{"formula": "a-Ta0.36Bi0.14Te0.5O2.11", "xc": "r2SCAN+rVV10", "remark": "a learned potential made the glass; this method failed its lab check; its conductivities tend to be low", "kAF (T = 100 K) [W m-1 K-1]": 0.306, "kAF (T = 150 K) [W m-1 K-1]": 0.405, "kAF (T = 200 K) [W m-1 K-1]": 0.476, "kAF (T = 250 K) [W m-1 K-1]": 0.528, "kAF (T = 400 K) [W m-1 K-1]": 0.614, "kAF (T = 500 K) [W m-1 K-1]": 0.641}
{"formula": "a-B0.42Zn0.4Si0.18O1.39", "xc": "r2SCAN+rVV10", "remark": "a learned potential made the glass; this method failed its lab check; its conductivities tend to be low", "kAF (T = 600 K) [W m-1 K-1]": 0.764}
{"formula": "a-Si–C (10 at.% Si and 90 at.% C, density 3.235 g/cm³)", "xc": "r2SCAN+rVV10", "remark": "a learned potential made the glass; this method failed its lab check; its conductivities tend to be low", "kAF (T = 100 K) [W m-1 K-1]": 0.408, "kAF (T = 150 K) [W m-1 K-1]": 0.770, "kAF (T = 200 K) [W m-1 K-1]": 1.14, "kAF (T = 250 K) [W m-1 K-1]": 1.47, "kAF (T = 400 K) [W m-1 K-1]": 2.20, "kAF (T = 500 K) [W m-1 K-1]": 2.49}
{"formula": "amorphous Al72Sr28 oxide", "xc": "r2SCAN+rVV10", "remark": "a learned potential made the glass; this method failed its lab check; its conductivities tend to be low", "kAF (T = 100 K) [W m-1 K-1]": 0.435, "kAF (T = 150 K) [W m-1 K-1]": 0.623, "kAF (T = 200 K) [W m-1 K-1]": 0.759, "kAF (T = 250 K) [W m-1 K-1]": 0.857, "kAF (T = 400 K) [W m-1 K-1]": 1.02, "kAF (T = 500 K) [W m-1 K-1]": 1.07}
{"formula": "a-Hf0.52Al0.35Ti0.13O1.825", "xc": "r2SCAN+rVV10", "remark": "a learned potential made the glass; this method failed its lab check; its conductivities tend to be low", "kAF (T = 600 K) [W m-1 K-1]": 1.14}
{"formula": "a-Si0.85Sr0.15OxNy (N/(N+O) = 0.52)", "xc": "r2SCAN+rVV10", "remark": "a learned potential made the glass; this method failed its lab check; its conductivities tend to be low", "kAF (T = 100 K) [W m-1 K-1]": 0.375, "kAF (T = 150 K) [W m-1 K-1]": 0.565, "kAF (T = 200 K) [W m-1 K-1]": 0.707, "kAF (T = 250 K) [W m-1 K-1]": 0.815, "kAF (T = 400 K) [W m-1 K-1]": 1.01, "kAF (T = 500 K) [W m-1 K-1]": 1.08}
{"formula": "amorphous As49Ge19S32", "xc": "r2SCAN+rVV10", "remark": "a learned potential made the glass; this method failed its lab check; its conductivities tend to be low", "kAF (T = 600 K) [W m-1 K-1]": 0.181}
{"formula": "amorphous Sn51In23Hf17Zn9 oxide", "xc": "r2SCAN+rVV10", "remark": "a learned potential made the glass; this method failed its lab check; its conductivities tend to be low", "kAF (T = 600 K) [W m-1 K-1]": 0.919}
{"formula": "a-Ta0.79Ga0.21O2.29", "xc": "r2SCAN+rVV10", "remark": "a learned potential made the glass; this method failed its lab check; its conductivities tend to be low", "kAF (T = 100 K) [W m-1 K-1]": 0.350, "kAF (T = 150 K) [W m-1 K-1]": 0.467, "kAF (T = 200 K) [W m-1 K-1]": 0.553, "kAF (T = 250 K) [W m-1 K-1]": 0.617, "kAF (T = 400 K) [W m-1 K-1]": 0.728, "kAF (T = 500 K) [W m-1 K-1]": 0.766}
{"formula": "a-As21Sb40Se30Si9", "xc": "r2SCAN+rVV10", "remark": "a learned potential made the glass; this method failed its lab check; its conductivities tend to be low", "kAF (T = 100 K) [W m-1 K-1]": 0.134, "kAF (T = 150 K) [W m-1 K-1]": 0.141, "kAF (T = 200 K) [W m-1 K-1]": 0.143, "kAF (T = 250 K) [W m-1 K-1]": 0.145, "kAF (T = 400 K) [W m-1 K-1]": 0.146, "kAF (T = 500 K) [W m-1 K-1]": 0.146}
{"formula": "amorphous Si60K21Ca19 oxide", "xc": "r2SCAN+rVV10", "remark": "a learned potential made the glass; the cells have voids; this method failed its lab check; its conductivities tend to be low", "kAF (T = 100 K) [W m-1 K-1]": 0.384, "kAF (T = 150 K) [W m-1 K-1]": 0.501, "kAF (T = 200 K) [W m-1 K-1]": 0.576, "kAF (T = 250 K) [W m-1 K-1]": 0.629, "kAF (T = 400 K) [W m-1 K-1]": 0.721, "kAF (T = 500 K) [W m-1 K-1]": 0.755}
{"formula": "a-Si0.45H0.39C0.16 (density 2.186 g/cm³)", "xc": "r2SCAN+rVV10", "remark": "a learned potential made the glass; the alloy has partly unmixed; this method failed its lab check; its conductivities tend to be low", "kAF (T = 600 K) [W m-1 K-1]": 0.635}
{"formula": "a-Nb0.26Pb0.16Te0.58O1.97", "xc": "r2SCAN+rVV10", "remark": "a learned potential made the glass; this method failed its lab check; its conductivities tend to be low", "kAF (T = 600 K) [W m-1 K-1]": 0.600}
{"formula": "a-Nb0.73Ge0.27O2.365", "xc": "r2SCAN+rVV10", "remark": "a learned potential made the glass; this method failed its lab check; its conductivities tend to be low", "kAF (T = 100 K) [W m-1 K-1]": 0.354, "kAF (T = 150 K) [W m-1 K-1]": 0.470, "kAF (T = 200 K) [W m-1 K-1]": 0.549, "kAF (T = 250 K) [W m-1 K-1]": 0.606, "kAF (T = 400 K) [W m-1 K-1]": 0.704, "kAF (T = 500 K) [W m-1 K-1]": 0.737}
{"formula": "a-Ge41S59", "xc": "r2SCAN+rVV10", "remark": "a learned potential made the glass; this method failed its lab check; its conductivities tend to be low", "kAF (T = 600 K) [W m-1 K-1]": 0.234}
{"formula": "a-La0.58Hf0.42OxNy (N/(N+O) = 0.3)", "xc": "r2SCAN+rVV10", "remark": "a learned potential made the glass; this method failed its lab check; its conductivities tend to be low", "kAF (T = 100 K) [W m-1 K-1]": 0.411, "kAF (T = 150 K) [W m-1 K-1]": 0.538, "kAF (T = 200 K) [W m-1 K-1]": 0.625, "kAF (T = 250 K) [W m-1 K-1]": 0.684, "kAF (T = 400 K) [W m-1 K-1]": 0.772, "kAF (T = 500 K) [W m-1 K-1]": 0.798}
{"formula": "a-Si0.69Ca0.31OxNy (N/(N+O) = 0.52)", "xc": "r2SCAN+rVV10", "remark": "a learned potential made the glass; this method failed its lab check; its conductivities tend to be low", "kAF (T = 600 K) [W m-1 K-1]": 1.13}
{"formula": "amorphous Ga76Zn24 oxide", "xc": "r2SCAN+rVV10", "remark": "a learned potential made the glass; this method failed its lab check; its conductivities tend to be low", "kAF (T = 100 K) [W m-1 K-1]": 0.472, "kAF (T = 150 K) [W m-1 K-1]": 0.617, "kAF (T = 200 K) [W m-1 K-1]": 0.712, "kAF (T = 250 K) [W m-1 K-1]": 0.777, "kAF (T = 400 K) [W m-1 K-1]": 0.879, "kAF (T = 500 K) [W m-1 K-1]": 0.911}
{"formula": "a-Si0.53Mg0.3Al0.17O1.615", "xc": "r2SCAN+rVV10", "remark": "a learned potential made the glass; this method failed its lab check; its conductivities tend to be low", "kAF (T = 600 K) [W m-1 K-1]": 1.24}
{"formula": "a-As11Te89", "xc": "r2SCAN+rVV10", "remark": "a learned potential made the glass; this method failed its lab check; its conductivities tend to be low", "kAF (T = 600 K) [W m-1 K-1]": 0.145}
{"formula": "a-Ge30Se42Te28", "xc": "r2SCAN+rVV10", "remark": "a learned potential made the glass; this method failed its lab check; its conductivities tend to be low", "kAF (T = 100 K) [W m-1 K-1]": 0.120, "kAF (T = 150 K) [W m-1 K-1]": 0.126, "kAF (T = 200 K) [W m-1 K-1]": 0.128, "kAF (T = 250 K) [W m-1 K-1]": 0.130, "kAF (T = 400 K) [W m-1 K-1]": 0.131, "kAF (T = 500 K) [W m-1 K-1]": 0.132}
{"formula": "a-Ga0.54In0.26Zn0.2O1.4", "xc": "r2SCAN+rVV10", "remark": "a learned potential made the glass; this method failed its lab check; its conductivities tend to be low", "kAF (T = 600 K) [W m-1 K-1]": 0.896}
{"formula": "a-Hf0.6Ta0.29Al0.11O2.09", "xc": "r2SCAN+rVV10", "remark": "a learned potential made the glass; this method failed its lab check; its conductivities tend to be low", "kAF (T = 600 K) [W m-1 K-1]": 0.933}
{"formula": "amorphous Ba30Si30Zr22La18 oxide", "xc": "r2SCAN+rVV10", "remark": "a learned potential made the glass; this method failed its lab check; its conductivities tend to be low", "kAF (T = 100 K) [W m-1 K-1]": 0.322, "kAF (T = 150 K) [W m-1 K-1]": 0.409, "kAF (T = 200 K) [W m-1 K-1]": 0.468, "kAF (T = 250 K) [W m-1 K-1]": 0.509, "kAF (T = 400 K) [W m-1 K-1]": 0.575, "kAF (T = 500 K) [W m-1 K-1]": 0.597}